DFT (r2SCAN) gives the ScNiGa2(010) surface (Cmcm, orthorhombic) (non-spin-polarized) a workfunction of 3.46 eV.

DFT (r2SCAN) predicts that LaTa2NbN6 (I-4m2, tetragonal) has a net magnetization of 0.00 μ_B/atom.

hybrid DFT (HSE06) predicts that Mn2VAl3 (P4/mmm, tetragonal) has a density of electronic states g(E) within roughly 0.2 eV on either side of the Fermi level of 0.278 states/eV per atom, a spin polarisation near the Fermi level of -56.28 % and a maximum site-projected spin moment of 3.874 μB.

r²SCAN+rVV10 predicts that C15H14O2 (P-1) has an atomic volume of 9.0 Å3/atom.

r²SCAN+rVV10 gives Co2B(110) [I4/mcm] with a La2BiO2(101) [I4/mmm] overlayer a work of separation (WoS) of 2.44 J m-2, a shortest interatomic distance across the interface of 2.10 angstrom and a work function difference (La2BiO2 minus Co2B) of -1.38 eV.

PBEsol on HSE06 bands+SOC gives ordered Sn0.25Si0.75 (R3m, rhombohedral) (+0.8% isotropic strain within the (0001) plane) (remark: doubtful) an orientation-averaged electron mobility at 300 K of 435.1 cm2/V·s and an average electron mobility μ_e parallel to the strain plane at 300 K of 492.9 cm2/V·s.

r²SCAN shifted to the HSE06 gap predicts that Ca2PaS4 (Pbam) has a calculated excess of the optical onset over the energy gap of 0.15 eV, an E_onset (direct absorption, α = 10/μm) of 4.80 eV, an α_dir(589 nm) of 0.0074 per μm and an ideal solar cell efficiency for a 0.5 μm thick absorber with direct absorption only of 14.4 %.

DFT (r2SCAN) gives ScCo2Ag (P4/mmm, tetragonal) a lowest zone-center optical phonon frequency (negative if imaginary) of 137.6 cm⁻¹.

DFT (r2SCAN) gives MnPt2Au (P4/mmm, tetragonal) an optical absorption per unit volume of a small spherical particle in water between 400 and 700 nm of 12 μm²/μm³ and an optical absorption per unit volume of a small spherical particle in water between 700 and 1350 nm of 5.2 μm²/μm³.

BEEF-vdW predicts that TiOsAl2 (F-43m, cubic) has an E_form of -0.52 eV per atom.

r²SCAN+rVV10 predicts that LaSeF(0001) [P63/mmc] with a Fe3Al2Si4(001) [Cmcm] overlayer (remark: this method failed a lab check: work of separation) has a work of separation (WoS) of 1.24 J m-2.

DFT (LDA) predicts that SrPbCl4 (R-3m, rhombohedral) ((1,1) superlattice) has a polycrystalline shear modulus in the Voigt-Reuss-Hill approximation of 14.90 GPa, an aggregate Young's modulus Y (VRH) of 40.57 GPa, a ν_H of 0.361, a polycrystalline longitudinal sound velocity of 3.890 km s⁻¹, an isotropic aggregate V_S of 1.814 km s⁻¹ and a Debye temperature from elastic constants of 203.5 K.

hybrid DFT (HSE06) predicts that NbO(AsO4) (P4/n, tetragonal) has a calculated direct gap E_g^dir of 4.97 eV and a calculated band gap with SOC of 4.74 eV.

DFT (r2SCAN) predicts that RbLiHfS3 (Cmcm, orthorhombic) (at a temperature of 600 K) has a lattice thermal conductivity along the a axis within a single 100 nm grain of 1.6 W/(m K), an intragranular κ_lat along the b axis (grain size 100 nm) of 0.41 W/(m K) and a c-axis κ_ph within one 100 nm crystallite of 1.4 W/(m K).

hybrid DFT (HSE06) gives C on P's site next to Cd on In's site in zinc-blende InP (F-43m) (remark: C_P–Cd_In can rearrange into a lower defect) a total magnetisation (charge state -1) of 1 μB and a total magnetisation (charge state -2) of 0 μB.

DFT (r2SCAN) predicts that CsUO3F (P21/m, monoclinic) (at a temperature of 300 K) has a lattice thermal conductivity (k_L) of 1.5 W/(m K), a monoisotopic lattice thermal conductivity of 1.5 W/(m K), a phonon thermal conductivity κ_ph in grains of size 100 nm of 1.3 W/(m K), a thermal diffusivity due to phonons of 0.83 mm²/s, a volumetric heat capacity at constant volume of 1.82 MJ/(m³ K) and a specific-heat-weighted anharmonic phonon linewidth in percent of frequency of 6.0.

optB88-vdW gives InS (F-43m, cubic) an E_form of -0.37 eV per atom. Experimentally, InS (Pnnm) has a formation enthalpy of -138.1 kJ/mol (298.15 K).

r²SCAN+rVV10 gives MoS2(0001) [P63/mmc] with a SiO2(101) [P41212] overlayer a work of separation (WoS) of 0.0959 J m-2, a shortest interatomic distance across the interface of 1.60 angstrom and an interfacial dipole energy of 0.621 eV.

DFT (r2SCAN) gives Cu2MnTiS4 (I-42m, tetragonal) an average electron effective mass of 1.00 m_e.

r²SCAN+rVV10 gives CaAl4O7(110) [C2/c] with a TiAl(101) [P4/mmm] overlayer a shortest interatomic distance across the interface of 1.89 angstrom and an interfacial dipole energy of 1.29 eV.

DFT (r2SCAN) gives Tl2SrNpF8 (Pmmm, orthorhombic) an E_form of -3.37 eV per atom.

r²SCAN with HSE06 band edges gives a vacant nitrogen site (Va(N)) in Sr3BN3 (P4/mmm, tetragonal) (Wyckoff position 1c at (0.5, 0.5, 0)) (remark: further charges may be stable) a number of unpaired electrons per defect of charge +2 of 1 and a number of unpaired electrons per defect of charge +1 of 0.00.

hybrid DFT (HSE06) predicts that the (110) surface of CuB2S4O16 (P-1) (ending in O over O, SO (out of SO2), O (out of SO2), O, B, S and 2 O, from the bulk band edges) has a surface electron affinity (EA) of 6.51 eV.

hybrid DFT (HSE06) predicts that Ra2Ca2P2O (I4/mmm) has a calculated VBM–CBM gap of 1.18 eV.